CrH2 (space group I4/mmm) by r²SCAN → formation energy 0.00 eV per atom
NbGdNaKO5 (space group P4/nmm) by r²SCAN → formation energy -2.90 eV per atom
Ni2WSi3 (space group Pmc2_1) by r²SCAN → field gradient Vzz (W) -6.65 ×10²¹ V/m², field gradient's asymmetry (W) 0.99
C10H7F3N2O2S (space group P-1) by r2SCAN+rVV10 → field gradient Vzz (S) -2.50 ×10²¹ V/m², field gradient's asymmetry (S) 0.94, quadrupole coupling size (S) 4.20 MHz, highest NQR line (S) 2.39 MHz